First-principles data

Within r2SCAN + SOC, Cr2CoIr9 in P4/mmm is found to have a m_orb(Cr) for M ∥ c of 0.052 μ_B and an orbital magnetic moment of chromium with spins along [110] of 0.054 μ_B.
Fe2CoRh in P4/mmm was studied in r2SCAN + SOC, where its Co orbital moment for magnetization along the a axis equals 0.062 μ_B.
Within r2SCAN + SOC, NiPt4Au in P4/mmm is found to have a m_orb(Au) for M ∥ c of -0.001 μ_B and an Au orbital moment for magnetization along the a axis of 0.003 μ_B.
Within r2SCAN + SOC, NiPd9Pt2 in P4/mmm is found to have a m_orb(Ni) for M ∥ c of 0.099 μ_B and a Ni orbital moment for magnetization along the a axis of 0.099 μ_B.
YMg2Co in Cmcm was studied in r2SCAN + SOC, where its Y orbital moment for magnetization along the a axis equals -0.001 μ_B, its Co orbital moment for magnetization along the a axis equals 0.068 μ_B and its m_orb(Co) for M ∥ c equals 0.067 μ_B.
Ca2MnIr2 in Immm was studied in r2SCAN + SOC, where its m_orb(Mn) for M ∥ c equals 0.052 μ_B.
Mn2RhO6 in P-31m was studied in r2SCAN + SOC, where its m_orb(Mn) for M ∥ c equals -0.019 μ_B, its m_orb(Rh) for M ∥ c equals -0.013 μ_B, its m_orb(O) for M ∥ c equals -0.001 μ_B, its orbital magnetic moment of manganese with spins along [1 −1 0] equals -0.017 μ_B, its orbital magnetic moment of rhodium with spins along [1 −1 0] equals 0.135 μ_B and its orbital magnetic moment of oxygen with spins along [1 −1 0] equals 0.002 μ_B.
V4Cr3Ga in P4/mmm was studied in r2SCAN + SOC, where its m_orb(V) for M ∥ c equals -0.016 μ_B and its V orbital moment for magnetization along the a axis equals -0.015 μ_B.
MnIn2TeO8 in Cmmm was studied in r2SCAN + SOC, where its m_orb(Mn) for M ∥ [1 −0.07 0] equals -0.022 μ_B.
La12Co6Ga in Im-3 was studied in r2SCAN + SOC, where its m_orb(Co) for M ∥ c equals 0.041 μ_B, its La orbital moment for magnetization along the a axis equals -0.003 μ_B and its Co orbital moment for magnetization along the a axis equals 0.041 μ_B.
Within r2SCAN + SOC, Ni3VS4 in P-43m is found to have a Ni orbital moment for magnetization along the a axis of 0.052 μ_B and a V orbital moment for magnetization along the a axis of -0.003 μ_B.
Within r2SCAN + SOC, Mo2Fe3B2 in Cmmm is found to have a m_orb(Mo) for M ∥ c of -0.002 μ_B.